DFT results

HfPtNiZn (F4̄3m) by GGA-PBEsol => volume of the unit cell 237.5 Å³, number of atoms in the cell 16, volume per atom 14.84 Å³
La₂CN₂O₂ (P3̄m1) by r²SCAN => volume of the unit cell 116.1 Å³, number of formula units Z 1
PbB2SnO6 (R-3) by LAK => volume of the unit cell (hexagonal axes) 372.3 Å³, number of formula units Z 3
Hf₂Ti₂C₃N (R3̄m) by PET-OMat-S (machine-learned potential) => volume of the unit cell (hexagonal axes, Z = 3) 269.7 Å³, volume per atom 11.24 Å³
CrMnCo4 (C2/m) by r²SCAN => volume of the unit cell 140.0 Å³, number of atoms in the cell 12
TaW (P4/nmm) by LAK => volume of the unit cell 70.31 Å³, number of atoms in the cell 4
BiCd₄O(BO₃)₃ (Cm) by r²SCAN+rVV10 => volume of the unit cell 434.9 Å³, number of formula units Z 2
Be₇SiN₆ (Cm) by r²SCAN => volume of the unit cell 607.3 Å³, number of atoms in the cell 84, volume per atom 7.230 Å³
AgZnGaSe₃ (Cm) by HSE => volume of the unit cell (Z = 2) 293.9 Å³
AlB₃N₄ (P4̄m2) by PET-OMAD-S (machine-learned potential) => volume of the unit cell (Z = 1) 55.18 Å³, volume per atom 6.898 Å³
InGa₂AlSe₆ (C2/c) by GGA-PBEsol (remark: doubtful: a label or description may not fit the structure that was computed) => volume of the unit cell 942.9 Å³, number of formula units Z 4
LaGa₂Al₂ (P4/nmm) by r²SCAN => volume of the unit cell (Z = 2) 205.8 Å³
Cs₂AgSbF₆ (Fm3̄m) by HSE => volume of the unit cell (40 atoms) 816.3 Å³, volume per atom 20.41 Å³
K₂PtS₂ (P6̄2m) by r²SCAN+rVV10 => volume of the unit cell (Z = 3) 369.0 Å³
MoN (P6₃/mmc) by r²SCAN => volume of the unit cell 79.90 Å³, number of formula units Z 4, volume per atom 9.987 Å³
TiTa3 (Cmmm) by EAM (force field) => volume of the unit cell 143.9 Å³, number of formula units Z 2
TaRh₂Pt₆ (P4₂/mnm) by r²SCAN => volume of the unit cell 271.3 Å³, number of atoms in the cell 18
Rb₂SiSb₂ (Ibam) by DFT-LDA => volume of the unit cell 729.0 Å³, number of atoms in the cell 20, volume per atom 36.45 Å³
P₃O₄F₅ (P1) by r²SCAN+D4 => volume of the unit cell 171.0 Å³, number of formula units Z 1
SrCu₂Sn (P6₃/mmc) by r²SCAN => volume of the unit cell (Z = 2) 182.5 Å³, volume per atom 22.81 Å³
Ti₄Fe (I4/m) by EAM (force field) => volume of the unit cell (Z = 2) 161.6 Å³
RaPtO₃ (Pnma) by r²SCAN => volume of the unit cell (20 atoms) 326.6 Å³, volume per atom 16.33 Å³
Cs₂AgV₃F₁₂ (R3̄m) by PBE+U => volume of the unit cell (hexagonal axes) 958.0 Å³, number of atoms in the cell 54, volume per atom 17.74 Å³
HfZrIn (P4/nmm) by GGA-PBEsol => volume of the unit cell 134.2 Å³, number of formula units Z 2